First-principles data

We ran optB88-vdW on Na3Nb2BiO9 (space group P-3m1, trigonal) and found that its volume of the conventional unit cell is 200.1 Å³, its number of atoms in the cell is 15 and its volume per atom is 13.34 Å³.
When Sc6GeTe3S2 (space group C2) is calculated with PET-OMat-S (machine-learned potential), the conventional cell volume (24 atoms) is 534.9 Å³.
We ran r2SCAN+U on CrAsO4 (space group Pnma) and found that its unit cell volume is 269.8 Å³ and its number of formula units Z is 4.
When Mo2RuB2 (space group Pnnm, orthorhombic) is calculated with r2SCAN meta-GGA, the unit-cell volume is 220.2 Å³, the number of formula units Z is 4 and the volume per atom is 11.01 Å³.
When YAgAl (space group P-6m2) is calculated with r2SCAN meta-GGA, the volume of the unit cell (6 atoms) is 129.8 Å³.
When CsCrCl3 (space group P63/mmc) is calculated with DFT (PBEsol), the unit cell volume (Z = 2) is 265.0 Å³.
We ran MS-PBEl on L12 Ni3Ge (space group Pm-3m, cubic) and found that its cell volume (4 atoms) is 43.93 Å³.
We ran r2SCAN+rVV10 on K2SnS3 (space group Cmcm, orthorhombic) and found that its volume of the unit cell (24 atoms) is 687.1 Å³.
When TaAu8 (space group I4/mmm, tetragonal) is calculated with DFT (PBEsol), the unit cell volume (Z = 2) is 310.0 Å³.
When CeYS3 (space group Pnma, orthorhombic) is calculated with r2SCAN meta-GGA, the conventional cell volume is 459.8 Å³ and the number of formula units Z is 4.
We ran MACE-MPA-0 (machine-learned potential) on Hg2Cd2O3Se (space group P4/mmm, tetragonal) and found that its unit-cell volume (Z = 1) is 139.8 Å³ and its volume per atom is 17.47 Å³.
We ran r2SCAN+rVV10 on Zr2TiS3Br3 (space group Pmmn) and found that its volume of the conventional unit cell is 422.5 Å³ and its number of atoms in the cell is 18.
We ran r2SCAN meta-GGA on HfTa2ZrSi4 (space group Pmm2, orthorhombic) and found that its volume of the conventional unit cell (8 atoms) is 135.0 Å³.
When O1-NiO2 is calculated with r2SCAN+D3(BJ), the cell volume V (3 atoms) is 29.13 Å³.
We ran MACE-MPA-0 (machine-learned potential) on NaO (space group Immm) and found that its cell volume V is 112.7 Å³ and its number of atoms in the cell is 8.
We ran r2SCAN+rVV10 on HgZn2O3 (space group C2/c) and found that its conventional cell volume is 328.1 Å³ and its number of atoms in the cell is 24.
We ran SevenNet-l3i5 (machine-learned potential) on PdAl (space group P213, cubic) and found that its unit cell volume (Z = 4) is 118.2 Å³ and its volume per atom is 14.77 Å³.
We ran PET-OMat-S (machine-learned potential) on CoAgSn2 (space group P-3m1, trigonal) and found that its unit cell volume is 81.26 Å³, its number of formula units Z is 1 and its volume per atom is 20.32 Å³.
We ran r2SCAN meta-GGA on GeSe (space group C2/m) and found that its unit cell volume (Z = 4) is 236.4 Å³ and its volume per atom is 29.55 Å³.
When Pd6AgAu5 (space group P2/m, monoclinic) is calculated with r2SCAN meta-GGA, the conventional cell volume is 193.6 Å³ and the number of atoms in the cell is 12.
We ran DFT (PBE) on Sn3GeO8 (space group Pmm2, orthorhombic) and found that its conventional cell volume is 286.0 Å³ and its number of formula units Z is 2.
We ran PET-OMat-S (machine-learned potential) on Sr2AuSb (space group P4/mmm) and found that its volume of the conventional unit cell (Z = 1) is 124.7 Å³.
When Cm6OsBr10 (space group P-1, triclinic) is calculated with r2SCAN+rVV10, the cell volume (17 atoms) is 556.6 Å³ and the volume per atom is 32.74 Å³.
We ran PET-OMAD-S (machine-learned potential) on AlInPAs (space group Cm, monoclinic) and found that its cell volume V is 575.0 Å³ and its number of atoms in the cell is 24.